Formula, Theory, Volume at 300 K [Å³/atom], Density at 300 K [g/cm³], Static bulk modulus [GPa], Bulk modulus at 0 K [GPa]
ThCr2Si2-type SrCo2Si2, r2SCAN meta-GGA, 16.70, 5.20, 69, 68